With r²SCAN, we obtain for cubic Mg$_6$PdO$_8$ (space group Fm-3m, No. 225) an electronic permittivity of 3.61, an ionic permittivity of 5.17, a refractive index of 1.90, a birefringence of 0.000, a reflectance below the gap of 0.096 and an electronic polarisability of 16.6 Å³ per formula unit.
Calculations on Bi3GaS6 (space group Cmc21) with HSE yield an electronic permittivity of 10.5, a refractive index of 3.23, a birefringence of 0.094, a reflectance below the gap of 0.278 and an electronic polarisability of 44.2 Å³ per formula unit.
In experiments on MgF2 (P42/mnm), the refractive index is 1.389 (polycrystal, at 587.6 nm) and the size of the birefringence is 0.012 (single crystal, at 589.3 nm). In experiments on MgF2 (rutile, P42/mnm), the electronic permittivity is 1.91. Calculations on MgF2 (space group I41/amd) with HSE yield an electronic permittivity of 1.83, a refractive index of 1.35, a birefringence of 0.008, a reflectance below the gap of 0.022 and an electronic polarisability of 1.86 Å³ per formula unit.
Calculations on orthorhombic MgAu$_2$(SO$_4$)$_4$ (space group Fdd2, No. 43) with r²SCAN yield an electronic permittivity of 3.20, an ionic permittivity of 2.54, a refractive index of 1.79, a birefringence of 0.392, a reflectance below the gap of 0.080 and an electronic polarisability of 31.9 Å³ per formula unit.
Calculations on Sr2CoN2 (space group I4/mmm) with r2SCAN and HSE06 yield an electronic permittivity of 5.73, an ionic permittivity of 9.50, a refractive index of 2.39, a birefringence of 0.229, a reflectance below the gap of 0.169 and an electronic polarisability of 13.6 Å³ per formula unit.
With r2SCAN and r2SCAN+rVV10, we obtain for C5H5Cs (space group Pnma) an electronic permittivity of 2.85, an ionic permittivity of 1.27, a refractive index of 1.69, a birefringence of 0.044, a reflectance below the gap of 0.066 and an electronic polarisability of 12.2 Å³ per formula unit.
With HSE, we obtain for orthorhombic GdTi$_2$O$_5$ (space group Pbam, No. 55) an electronic permittivity of 4.95, a refractive index of 2.23, a birefringence of 0.056, a reflectance below the gap of 0.144 and an electronic polarisability of 13.0 Å³ per formula unit.
Experiment gives CoGa2O4 (spinel, Fd-3m) a refractive index of 2.212 (single crystal, at 300 nm, ellipsometry). With HSE, we obtain for inverse spinel cobalt gallate (space group Imma, No. 74) an electronic permittivity of 3.90, a refractive index of 1.98, a birefringence of 0.020, a reflectance below the gap of 0.107 and an electronic polarisability of 8.43 Å³ per formula unit.
Calculations on Li4GeO4 (space group Cmcm) with HSE yield an electronic permittivity of 2.73, a refractive index of 1.65, a birefringence of 0.034, a reflectance below the gap of 0.061 and an electronic polarisability of 7.48 Å³ per formula unit.
In the lab, BaAl2O4 (P63) shows a refractive index of 1.683 (at 589 nm). With r²SCAN, we obtain for high-temperature hexagonal barium aluminum oxide an electronic permittivity of 2.86, an ionic permittivity of 9.74, a refractive index of 1.69, a birefringence of 0.010, a reflectance below the gap of 0.066 and an electronic polarisability of 9.52 Å³ per formula unit.
Calculations on monoclinic NaMoF$_6$ (space group C2/m, No. 12) with HSE yield an electronic permittivity of 1.95, a refractive index of 1.40, a birefringence of 0.007, a reflectance below the gap of 0.027 and an electronic polarisability of 7.61 Å³ per formula unit.
With HSE, we obtain for monoclinic Sr$_2$Ta$_2$O$_7$ (strontium pyrotantalate) (space group C2/m, No. 12) an electronic permittivity of 2.96, a refractive index of 1.72, a birefringence of 0.068, a reflectance below the gap of 0.070 and an electronic polarisability of 18.5 Å³ per formula unit.